Computed values

- K3IBr2 (space group P-3m1): r²SCAN+rVV10 mean electron effective mass 0.38 m_e
- tetragonal VIn₂F₄ (space group I4/mmm, #139): r²SCAN+U mean electron effective mass 0.47 m_e
- Sn3SSe5 (space group P3m1): r²SCAN+D3(BJ) mean electron effective mass 0.35 m_e
- AgHfSi2O7 (space group C2): r2SCAN mean electron effective mass 8.60 m_e
- monoclinic C₁₈H₁₂N₂O₂Pt (space group P2₁/c, #14): r²SCAN+rVV10 mean electron effective mass 10.00 m_e
- triclinic Pb₃Si₂B₆O₁₆ (space group P1̄, #2): r2SCAN mean electron effective mass 1.10 m_e
- triclinic C₁₅H₁₃F₂NO₄ (space group P1̄, #2): r²SCAN+rVV10 mean electron effective mass 5.90 m_e
- orthorhombic MnZnO₂ (space group Pna2₁, #33): r²SCAN+U mean electron effective mass 0.29 m_e
- tetragonal ordered Mg₀.₅Cd₀.₅GeP₂ (space group I4̄, #82): optPBE-vdW mean electron effective mass 0.11 m_e
- tetragonal Ba₂HFBr₂ (space group P4̄m2, #115): HSE06 mean electron effective mass 0.52 m_e
- KZrO3 (space group C2/m): HSEsol+SOC mean electron effective mass 0.99 m_e
- rhombohedral ordered MgSn₀.₅Ge₀.₅O₃ (space group R3, #146): BLYP mean electron effective mass 0.28 m_e
- orthorhombic La₂O₃ (space group Pnma, #62), (100) plane strained biaxially by +1%: PBEsol mean electron effective mass 0.80 m_e
- monoclinic Ni₂Li₃SbO₆ (space group C2/m, #12): r²SCAN+U mean electron effective mass 0.53 m_e
- monoclinic YRb₂SbTe₄ (space group P2/m, #10): r2SCAN (remark: doubtful) mean electron effective mass 0.23 m_e
- rhombohedral MoV₂TaO₆ (space group R3, #146): r²SCAN+U mean electron effective mass 3.40 m_e